Q: What does r2SCAN+rVV10 give for C₇H₁₃Cl₂N₃O₂ [P2₁, no. 4]?
A: The electron band mass is 5.80 mₑ.

Task: estimate the r2SCAN+U result for NiSnF₄ [C2/c, no. 15].
Answer: hull distance 80 meV/atom, D_calc 4.45 g cm⁻³ and E_form (SOC) -2.278 eV per atom

Task: estimate the r2SCAN result for SnV2O7 [Pa-3].
Answer: hull distance 0.0 meV/atom, cohesive energy Ec 5.54 eV per atom, D_calc 3.27 g cm⁻³ and E_form (SOC) -2.293 eV per atom

Task: estimate the HSE06 result for substitutional Mg on the Zr site next to substitutional Ca on the Zr site (MgZr–CaZr) in monoclinic ZrO₂ [P2₁/c, no. 14] (remark: the host may rearrange around Ca_Zr–Mg_Zr(0); shallow levels aren't counted).
Answer: maximum stable charge 0 e

Q: What does r2SCAN+rVV10 give for C₁₁H₂₁AuCl₄N₂ [Cmc2₁, no. 36]?
A: The hull distance is 132 meV/atom, the cohesive energy Ec is 4.15 eV per atom, the D_calc is 2.11 g cm⁻³ and the E_form (SOC) is -0.243 eV per atom.

Task: estimate the PBEsol result for CaOCl [C2/m].
Answer: static relative permittivity 6.1

Q: What does HSE06 give for Li3PSe4 [Pmn21]?
A: The computed smallest direct gap is 3.016 eV.

Q: What does r2SCAN give for Cr2Ni9Sn [P4/mmm]?
A: The elastic constant C11 is 255 GPa, the elastic constant C12 is 158 GPa, the elastic constant C13 is 160 GPa, the elastic constant C33 is 249 GPa, the elastic constant C44 is 128 GPa and the elastic constant C66 is 131 GPa.

Task: estimate the r2SCAN+rVV10 with HSE06 band edges result for CdZnTe₂(100) (P4̄m2) [zincblende (110)] on a SrCN₂(011̄2) (R3̄m) substrate.
Answer: Ev(CdZnTe₂) - Ev(SrCN₂) 0.819 eV and Ec(CdZnTe₂) - Ec(SrCN₂) -2.06 eV

Task: estimate the r2SCAN result for WIr5Ga4 [P4/mmm].
Answer: Ga 4p PDOS per atom integrated over occupied states 2.2 and occupied Ga 4p band center relative to the Fermi level -5.36 eV

Task: estimate the r2SCAN result for Sr10Si10O [Immm].
Answer: plasma frequency 1.65 eV, rms band velocity at the Fermi level 3.15 ×10⁵ m/s, λ × ρ0 59.8 ×10⁻¹⁶ Ω m², lowest plasma frequency ωp 1.02 eV, plasma frequency along the direction where it is highest 2.29 eV and product of bulk resistivity and mean free path (ρ0λ) along the optimal axis 32.8 ×10⁻¹⁶ Ω m²

Q: What does r2SCAN give for CaB₄O₇ [Pmn2₁, no. 31]?
A: The κph,a (300 K, r2SCAN BTE) is 5.94 W/m-K, the b-axis lattice thermal conductivity at 300 K from the Boltzmann transport equation with r2SCAN is 10.48 W/m-K, the r2SCAN BTE lattice thermal conductivity along c at 300 K is 10.23 W/m-K, the MFP below which phonons contribute 50% of κ_lat at 300 K (r²SCAN, BTE) is 12.0 nm, the isotropic average of the lattice thermal conductivity tensor at 300 K without isotopic disorder (phonon Boltzmann equation, r2SCAN meta-GGA) is 9.16 W/m-K and the four-phonon scattering fraction for heat-carrying modes at 300 K from the Boltzmann transport equation with r2SCAN is 8.4 %.

Task: estimate the r2SCAN shifted to the HSE06 gap result for rhombohedral BaBiO₃.
Answer: refractive index for 589 nm light polarised normal to the c axis 1.89 and index of refraction for c-polarized light (589 nm) 2.13

Task: estimate the r2SCAN result for Li₃SbO₄ [P2/c, no. 13] (at T = 300 K).
Answer: phonon frequency at which cumulative κ_lat reaches 50% of the total 67 cm^-1 and phonon frequency at which cumulative κ_lat reaches 90% of the total 187 cm^-1

Q: What does r2SCAN give for NbCoIrGa [F4̄3m, no. 216]?
A: The computed electronic band gap is 0.15 eV.

Task: estimate the r2SCAN+rVV10 result for B1 NaBr (at T = 300 K).
Answer: force from third-order IFCs as % of that from second-order IFCs at classical thermal displacements 28, percent 4-phonon contribution to τ⁻¹ of heat-carrying phonons 25 and coherence contribution to lattice thermal conductivity in percent 2